We ran DFT-HSE06 on Si vacancy in Cu2ZnSiS4 in Pc (remark: further charges may be stable) and found that its transition level above valence band (+2/+1) is 0.49 eV, its transition level below conduction band (+2/+1) is 2.56 eV, its transition level above valence band (-1/-2) is 1.39 eV and its transition level below conduction band (-1/-2) is 1.66 eV.
We ran r²SCAN+SOC on Ag5VS4F2 in No. 38 (remark: The undoped crystal's own electrons and holes change the coefficient by 10 μV/K or more up to 10¹⁹ per cm³ at 600 K and up to 10²⁰ at 900 K, and the second set's often at heavier doping and lower temperature too. Those values hang on the gap, and on giving electrons and holes the same relaxation time. r2SCAN usually makes a gap too narrow. HSE06 gives these bands a gap of 1.10 eV) and found that its undoped Seebeck coefficient (a, 300 K) is 295 μV/K, its undoped Seebeck coefficient (a, 600 K) is 122 μV/K, its undoped Seebeck coefficient (a, 900 K) is 74 μV/K, its undoped Seebeck coefficient (b, 300 K) is -10 μV/K, its undoped Seebeck coefficient (b, 600 K) is 18 μV/K and its undoped Seebeck coefficient (b, 900 K) is -3 μV/K.
We ran DFT-r2SCAN on HfMn4In in No. 216 (remark: metallic, and in good metals electrons carry most of the heat) and found that its bulk over shear modulus is 0.95, its longitudinal sound speed is 4.13 km/s, its transverse sound speed is 2.73 km/s, its mean sound speed is 2.99 km/s, its Debye temperature is 353 K and its minimum lattice thermal conductivity is 0.84 W/(m K).
We ran r²SCAN+rVV10 on Y6BiSb2As3 in C2/m and found that its states at the Fermi level per eV per atom of its element (Y 4d) is 0.14, its states at the Fermi level per eV per atom of its element (Bi 6s) is 0.00, its states at the Fermi level per eV per atom of its element (Bi 6p) is 0.15, its states at the Fermi level per eV per atom of its element (Sb 5s) is 0.00, its states at the Fermi level per eV per atom of its element (Sb 5p) is 0.11 and its states at the Fermi level per eV per atom of its element (As 4s) is 0.00.
We ran the study of a defect (r²SCAN, against HSE06's band edges) on the N interstitial (N(i)) in orthorhombic perovskite BaTiO3 and found that its defect's formation energy in mid-gap, under the growth that favours it is 5.79 eV and its interstitial's formation energy in mid-gap, from its element is 4.76 eV.
We ran HSE06+SOC on the ZnTe0.3125Se0.6875/Zn0.6875Hg0.3125S heterojunction, pseudomorphic on GaAs(001) and found that its electron barrier from the first layer into the second is -0.704 eV, its hole barrier from the first layer into the second is 0.841 eV, its theoretical first layer's gap is 1.835 eV and its theoretical second layer's gap is 1.971 eV.
When a Fm-3m KF (100)/I-42d CuAlS2 (101) junction is calculated with r²SCAN+rVV10, the work of separation is 0.237 J/m², the shortest distance across is 2.03 Å and the interface dipole is -1.01 eV.
We ran DFT-r2SCAN on La8InGa2 in No. 12 and found that its permittivity at 633 nm (ε1) is -7.9 and its permittivity at 633 nm (ε2) is 26.
We ran DFT-r2SCAN on DyAl2 in No. 227 and found that its states at the Fermi level is 0.69 per eV per atom.
When amorphous Si51La34B15 oxide is calculated with r²SCAN+rVV10 (remark: a learned potential made the glass; this method failed its lab check; its conductivities tend to be low), the Allen-Feldman thermal conductivity at 300 K is 0.618 W/(m K) and the thermal diffusivity at 300 K is 0.314 mm²/s.
We ran DFT-r2SCAN on Cs2PbGeO4 in Pmmn and found that its electrons per atom (filled shells, Ge 4s) is 0.5, its band centre from the valence band top (filled shells, Ge 4s) is -6.51 eV, its electrons per atom (filled shells, Ge 4p) is 1.0, its band centre from the valence band top (filled shells, Ge 4p) is -3.33 eV, its electrons per atom (filled shells, O 2p) is 5.1 and its band centre from the valence band top (filled shells, O 2p) is -1.71 eV.
When S4N2 in No. 102 is calculated with r²SCAN+rVV10, the depth of the self-trapped hole's level is 0.44 eV and the hole self-trapping energy is 0.16 eV.
When Fe substituting for Co in RhCo3 in P63/mmc (1 in 18) is calculated with DFT-PBEsol, the lattice constant a is 5.076 Å, the lattice constant c is 4.065 Å, the mean distance from the doped site to its 12 nearest neighbours is 2.525 Å and the change in volume per atom is 0.187 %.
We ran DFT-HSE06 on KSr2GaO4 in No. 63 and found that its theoretical least direct gap is 3.94 eV and its theoretical band gap with spin-orbit coupling is 3.86 eV.
We ran DFT-r2SCAN on LaPd2Au3 in No. 191 and found that its shear modulus is 45.2 GPa, its Young's modulus is 122 GPa, its Poisson ratio is 0.35, its density is 13.1 g/cm³, its hydrostatic bulk modulus is 132 GPa and its universal anisotropy index is 0.18.
When Al2PAs in No. 26 (+0.5% uniaxial strain along [100]) is calculated with mBEEF, the energy relative to the unstrained cell is 0.214 meV/atom and the uniaxial stress, positive in tension is 0.661 GPa.
We ran DFT-r2SCAN on delta-Pd2Al3 and found that its rms displacement along one axis at 0 K (Pd) is 0.035 Å and its rms displacement along one axis at 0 K (Al) is 0.052 Å.
We ran DFT-r2SCAN on Y2MnInC in No. 123 and found that its reflectance (450 nm) is 48 %, its reflectance (550 nm) is 50 %, its reflectance (633 nm) is 47 % and its reflectance (650 nm) is 48 %.
We ran DFT-PBEsol on SbInO3 in No. 161 and found that its lowest optical phonon at the zone centre (negative if imaginary) is 71.53 cm⁻¹, its mean electronic relative permittivity is 5.013, its long-wavelength refractive index (mean over directions) is 2.239 and its birefringence (extraordinary less ordinary index) is -0.101.
When Be2Ge2SbP3 in No. 5 is calculated with r²SCAN+rVV10, the net magnetic moment is 0.0 μB/atom.
When Zr3IrC in No. 63 is calculated with DFT-r2SCAN, the mean Bader charge (Zr) is 1.55 e, the mean Bader charge (Ir) is -2.47 e and the mean Bader charge (C) is -2.17 e.
When P42/mnm RuO2(110) on P-6m2 WC(10-10) is calculated with r²SCAN+rVV10, the work of separation is 2.17 J/m², the shortest distance across is 1.41 Å and the contact potential is 0.0595 eV.
When InGe2Te3 in No. 71 (+3% biaxial strain in the (001) plane, other dimensions held) is calculated with DFT-HSE06, the density of states within about 0.2 eV of the Fermi level is 0.330 states/eV per atom.
When CaLa5Sn3 in P63/mcm is calculated with DFT-r2SCAN, the mean Bader charge (Ca) is 1.19 e, the mean Bader charge (La) is 0.96 e and the mean Bader charge (Sn) is -1.99 e.